Calculated properties

Formula, Symmetry, System, Functional, WF [eV]
Sn6V6Hf, P6/mmm, "(10-11)-oriented surface, 8.3 Å film", r2SCAN+rVV10+SOC, 4.5
ZnHf3N, Pm-3m, (310)-oriented surface, DFT (r2SCAN), 3.7
InHf2N, P63/mmc, "(0001)-oriented surface, top layer Hf, then N", DFT (r2SCAN), 4.7
MnCuTe4, P2/m, "(001)-oriented surface, top layer a half-occupied layer of Te, then Te and Mn", r2SCAN+rVV10, 4.9
IrZr2Th2, I4/mmm, (001)-oriented surface, DFT (r2SCAN), 3.7
InPt5Si, P4/mmm, (111)-oriented surface, DFT-PBEsol, 5.0
Hf2CuSi4, Cmcm, (101) surface, DFT (r2SCAN), 4.3
SrCaCuGeSi2, Fmmm, "(111) surface, ending in CuSi over SrCa", DFT (r2SCAN), 3.3
TiZr2N, Immm, (105)-oriented surface, DFT (r2SCAN), 3.2
PdHfSi, P21/m, "(010)-oriented surface, 5.8 Å film", HSE12s, 4.4
Sc5Te3, P63/mcm, "(10-10)-oriented surface, top layer Te, then Sc", DFT (r2SCAN), 3.5
HfGe, Fm-3m, "(110)-oriented surface, top layer HfGe, then HfGe", DFT (r2SCAN), 4.4
SnPdBa, P21/c, "(100)-oriented surface, top layer Ba, then Sn", DFT (r2SCAN), 2.6
MoAl12, Im-3, (211) surface, DFT (r2SCAN), 4.2
Ba3N, P63/mcm, (11-20)-oriented surface, r2SCAN+rVV10, 2.5
YMn2Ge2, I4/mmm, (112) surface, DFT (r2SCAN), 4.2